Q: What does r2SCAN give for La2NiPt3Sb4 (P-4m2)?
A: The principal EFG component Vzz at the La site is 2.19 ×10²¹ V/m², the La-site field-gradient asymmetry parameter is 0.59, the modulus of the lanthanum nuclear quadrupole coupling e²Qq/h is 10.9 MHz, the highest La NQR frequency is 2.25 MHz, the principal EFG component Vzz at the Ni site is -0.68 ×10²¹ V/m² and the Ni-site field-gradient asymmetry parameter is 0.00.

Q: What does r2SCAN give for Rh4Pt3Cu (C2/m)?
A: The principal EFG component Vzz at the Cu site is 1.11 ×10²¹ V/m², the Cu-site field-gradient asymmetry parameter is 0.44, the modulus of the copper nuclear quadrupole coupling e²Qq/h is 5.90 MHz and the highest Cu NQR frequency is 3.04 MHz.

Q: What does r2SCAN give for LaCO (C2/m)?
A: The principal EFG component Vzz at the O site is -0.69 ×10²¹ V/m², the O-site field-gradient asymmetry parameter is 0.29, the modulus of the oxygen nuclear quadrupole coupling e²Qq/h is 0.424 MHz and the highest O NQR frequency is 0.125 MHz.

Q: What does r2SCAN give for ZrYSbO6 (P-31c)?
A: The principal EFG component Vzz at the Sb site is 2.69 ×10²¹ V/m², the Sb-site field-gradient asymmetry parameter is 0.00, the modulus of the antimony nuclear quadrupole coupling e²Qq/h is 35.4 MHz, the highest Sb NQR frequency is 10.6 MHz, the principal EFG component Vzz at the O site is 7.43 ×10²¹ V/m² and the O-site field-gradient asymmetry parameter is 0.33.

Task: estimate the r2SCAN result for Rh3FeMn2 (P4/mmm).
Answer: principal EFG component Vzz at the Mn site -0.34 ×10²¹ V/m², Mn-site field-gradient asymmetry parameter 0.00, modulus of the manganese nuclear quadrupole coupling e²Qq/h 2.72 MHz, highest Mn NQR frequency 0.815 MHz, principal EFG component Vzz at the Fe site 0.44 ×10²¹ V/m² and Fe-site field-gradient asymmetry parameter 0.00

Q: What does r2SCAN give for ZrHo3Li3S8 (R-3m)?
A: The principal EFG component Vzz at the Li site is 0.018 ×10²¹ V/m², the Li-site field-gradient asymmetry parameter is 0.05, the modulus of the lithium nuclear quadrupole coupling e²Qq/h is 0.018 MHz and the highest Li NQR frequency is 0.009 MHz.

Q: What does r2SCAN give for PdIr8 (I4/mmm)?
A: The principal EFG component Vzz at the Pd site is -0.67 ×10²¹ V/m², the Pd-site field-gradient asymmetry parameter is 0.00, the modulus of the palladium nuclear quadrupole coupling e²Qq/h is 10.7 MHz and the highest Pd NQR frequency is 3.21 MHz.

Task: estimate the r2SCAN result for Y6C3SeS2 (C2/m).
Answer: principal EFG component Vzz at the Se site 2.08 ×10²¹ V/m², Se-site field-gradient asymmetry parameter 0.27, principal EFG component Vzz at the S site 1.22 ×10²¹ V/m², S-site field-gradient asymmetry parameter 0.09, modulus of the sulfur nuclear quadrupole coupling e²Qq/h 2.05 MHz and highest S NQR frequency 1.03 MHz